DFT results

Crystal & Space group & Theory & Remark & Result \\
\hline
orthorhombic B2 Mo1 Sc1 & Pnma & r2SCAN & - & formation energy -0.58 eV per atom \\
orthorhombic Cd1 Mg1 S2 & Pna2₁ & G0W0 with spin-orbit coupling & - & calculated band gap 3.89 eV \\
cubic Ni1 S8 Zr4 & F4̄3m & r2SCAN & the magnetic order is undecided & net magnetic moment 0.01 μB per atom \\
VFeSb & F-43m & LDA & - & volume 15.2 Å³ per atom \\